First-principles data

We ran LDA on rhombohedral Al2BiLaO6 (space group R3) and found that its conventional cell volume (hexagonal axes, 30 atoms) is 318.7 Å³.

When tetragonal AgGa6Sr (space group P4/mmm) is calculated with PBEsol, the conventional cell volume (Z = 1) is 159.0 Å³.

We ran r2SCAN on Nb3VMo2Si2 (space group Pmm2) and found that its conventional cell volume (Z = 1) is 122.0 Å³.

When tetragonal Ir4ScY3 (space group P4/mmm) is calculated with r2SCAN, the conventional cell volume (Z = 1) is 152.4 Å³.

We ran PBEsol on ScNbAl4 (space group F-43m) and found that its conventional cell volume is 396.5 Å³, its number of formula units Z is 4 and its volume per atom is 16.52 Å³.

We ran r2SCAN on BaCO3 (space group P63mc) and found that its conventional cell volume (10 atoms) is 151.4 Å³.

When tetragonal Hg2MgPd5 (space group I4/mmm) is calculated with r2SCAN, the conventional cell volume (Z = 2) is 261.8 Å³.

When tetragonal AlIn3Ti4 (space group P4/mmm) is calculated with r2SCAN, the conventional cell volume is 146.9 Å³ and the number of formula units Z is 1.

When Li3RuNi3O8 (space group R-3m) is calculated with r2SCAN+rVV10, the conventional cell volume (hexagonal axes, 45 atoms) is 415.8 Å³.

We ran PBEsol on tetragonal AgIn2 (space group I4/mmm) and found that its conventional cell volume is 129.2 Å³ and its number of atoms in the cell is 6.

We ran r2SCAN on tetragonal Nb2SnTi (space group P42/mmc) and found that its conventional cell volume (Z = 2) is 147.8 Å³ and its volume per atom is 18.47 Å³.

We ran r2SCAN on orthorhombic NbSi (space group Amm2) and found that its conventional cell volume (Z = 2) is 63.73 Å³ and its volume per atom is 15.93 Å³.

We ran PBE+D3 on monoclinic AlGa2InS6 (space group Cm) and found that its conventional cell volume is 406.1 Å³, its number of formula units Z is 2 and its volume per atom is 20.30 Å³.

When hexagonal CSiSn2 (space group P-6m2) is calculated with r2SCAN, the conventional cell volume is 172.4 Å³ and the number of formula units Z is 2.

When monoclinic Ca2Cu2InLaSe6 (space group Pm) is calculated with PBEsol, the conventional cell volume (12 atoms) is 285.8 Å³.

We ran PBE on CdPbS2 (space group P4/mmm) and found that its conventional cell volume is 96.23 Å³ and its number of atoms in the cell is 4.

When LaRu4P12 (space group Im-3) is calculated with PBEsol, at 300 K with vibrations, on the crystal relaxed again in that, the conventional cell volume is 521.6 Å³ and the number of atoms in the cell is 34.

When ε-NTi2 (space group P42/mnm) is calculated with r2SCAN+rVV10, the conventional cell volume is 73.20 Å³ and the number of formula units Z is 2.

When cubic NbO2Sc6Ta (space group Fm-3m) is calculated with r2SCAN+rVV10, the conventional cell volume is 685.8 Å³, the number of formula units Z is 4 and the volume per atom is 17.15 Å³.

We ran HISS on V (space group Pm-3n) and found that its conventional cell volume is 104.6 Å³ and its number of atoms in the cell is 8.

When hexagonal Br3CoRb (space group P63/mmc) is calculated with r2SCAN+rVV10, the conventional cell volume (10 atoms) is 285.8 Å³.

When monoclinic Cl4Mo (space group C2/m) is calculated with vdW-DF, the conventional cell volume is 508.6 Å³ and the number of formula units Z is 4.

When Ba2F2ICl (space group P4mm) is calculated with PBEsol, the conventional cell volume (Z = 1) is 158.2 Å³.

When tetragonal AlCaOSc2 (space group P4/mmm) is calculated with SCAN+rVV10, the conventional cell volume is 91.19 Å³ and the number of formula units Z is 1.